DFT results

Ru7Si4 (No. 187) by WC -> unit cell volume 155.2 Å³, number of atoms in the cell 11
In3P2Sb (Pm) by PET-OMat-S (machine-learned potential) -> unit cell volume 354.5 Å³, number of atoms in the cell 12
Ti6BiPb17O36 (No. 1) by r2SCAN+rVV10 -> unit cell volume 1882 Å³, number of atoms in the cell 120, volume per atom 15.68 Å³
In2CsRbSe4 (No. 187) by TM -> unit cell volume (8 atoms) 232.6 Å³
AgRb3 (No. 12) by DFT (r2SCAN) -> unit cell volume 1055 Å³, number of formula units Z 4
Pt5P2 (C2/c) by DFT (r2SCAN) -> unit cell volume (28 atoms) 432.9 Å³
Cd4SSe2Te (No. 8) by DFT (PBEsol) -> unit cell volume 459.6 Å³, number of formula units Z 2, volume per atom 28.73 Å³
Cd3HgSSe3 (Amm2) by DFT (PBEsol) -> unit cell volume 438.0 Å³, number of formula units Z 2
BaGe2As2 (P42mc) by DFT (r2SCAN) -> unit cell volume 537.8 Å³, number of atoms in the cell 20
Sc2IrO6 (P42/mnm) by DFT (r2SCAN) -> unit cell volume 210.1 Å³, number of formula units Z 2, volume per atom 11.67 Å³
Cu5NiRu2 (No. 156) by DFT (PBEsol) -> unit cell volume (8 atoms) 95.82 Å³
RaI2 (Pnma) by r2SCAN+rVV10 -> unit cell volume 531.8 Å³, number of atoms in the cell 12
ScK2RbF6 (No. 14) by DFT (r2SCAN) -> unit cell volume (20 atoms) 361.2 Å³, volume per atom 18.06 Å³
alpha-Tl by SevenNet-0 (machine-learned potential) -> unit cell volume 62.78 Å³, number of atoms in the cell 2
BaGa4 (I4/mmm) by vdW-DF -> unit cell volume (Z = 2) 254.7 Å³
Zn2SrO3 (No. 71) by MS1 -> unit cell volume 151.6 Å³, number of atoms in the cell 12, volume per atom 12.64 Å³
FePb2Se2Te (No. 156) by MACE-MPA-0 (machine-learned potential) -> unit cell volume 159.9 Å³, number of atoms in the cell 6
Ta5W3 (No. 35) by PET-OMat-S (machine-learned potential) -> unit cell volume (16 atoms) 278.2 Å³
Hg2SeTe (No. 160) by MACE-MPA-0 (machine-learned potential) -> unit cell volume (hexagonal axes) 409.3 Å³, number of formula units Z 3, volume per atom 34.11 Å³
TiNiAl2 (Cmcm) by r2SCAN+rVV10 -> unit cell volume 227.8 Å³, number of formula units Z 4
MoNa5O5 (No. 12) by r2SCAN+U -> unit cell volume 278.7 Å³, number of atoms in the cell 22
ZrHfSiO6 (P2) by DFT (PBEsol) -> unit cell volume (9 atoms) 186.1 Å³
IrCu (No. 123) by DFT (PBE) -> unit cell volume 26.91 Å³, number of atoms in the cell 2
Zr3Si2As4 (No. 59) by DFT (r2SCAN) -> unit cell volume 330.7 Å³, number of formula units Z 2, volume per atom 18.37 Å³
IrRuO4 (No. 31) by DFT (PBEsol) -> unit cell volume 125.4 Å³, number of atoms in the cell 12, volume per atom 10.45 Å³
K4Li3Be3BF16 (No. 9) by r2SCAN+rVV10 -> unit cell volume (108 atoms) 1595 Å³, volume per atom 14.77 Å³
Bi2RbBr7 (No. 2) by DFT (PBEsol) -> unit cell volume (Z = 2) 714.2 Å³
Sn2Rh3Y (No. 183) by PET-OMat-S (machine-learned potential) -> unit cell volume (Z = 1) 120.7 Å³
AlRuCoTi (No. 216) by DFT (r2SCAN) -> unit cell volume 207.2 Å³, number of formula units Z 4
Re2S2SeTe (No. 156) by PBE+D3(BJ) -> unit cell volume (6 atoms) 115.5 Å³
TaTiSi2P2 (P4mm) by DFT (PBEsol) -> unit cell volume 87.32 Å³, number of atoms in the cell 6, volume per atom 14.55 Å³
Sn3GeO8 (Immm) by DFT (PBEsol) -> unit cell volume 276.3 Å³, number of atoms in the cell 24